DFT results

When KNaS (Pnma, no. 62) is calculated with r2SCAN meta-GGA, the bulk modulus is 27 GPa.

When Sc₃Te₄ (R3m, no. 160) is calculated with r2SCAN+rVV10, the bulk modulus is 34 GPa.

When UPTe (P4/nmm, no. 129) is calculated with GGA-PBEsol, the bulk modulus is 87 GPa.

When Ba3Cr2O8 (C2) is calculated with r2SCAN+U, the bulk modulus is 79 GPa.

When MgZnGa₂Al₂O₈ (Imm2, no. 44) is calculated with GGA-PBEsol, the bulk modulus is 189 GPa.

We ran r2SCAN+rVV10 on C₁₆H₁₁CdIN₂O (P-1, no. 2) and found that its bulk modulus is 10 GPa.

Experimentally, Al2O3 (R-3c) has a bulk modulus of 252 GPa (sapphire, 298 K). When α-Al₂O₃ is calculated with r2SCAN meta-GGA, the bulk modulus is 256 GPa.

We ran r2SCAN meta-GGA on rock-salt ScP and found that its bulk modulus is 102 GPa.

When Sm2ScCoNiSi3 (Cmc21) is calculated with r2SCAN meta-GGA, the bulk modulus is 103 GPa.

When Zn15Os(CO3)16 (R-3) is calculated with r2SCAN meta-GGA, the bulk modulus is 138 GPa.

We ran GGA-PBEsol on Cs₂YScS₄ (P-3m1, no. 164) and found that its bulk modulus is 48 GPa.

We ran r2SCAN meta-GGA on HfPd₉In₂ (P4/mmm, no. 123) and found that its bulk modulus is 168 GPa.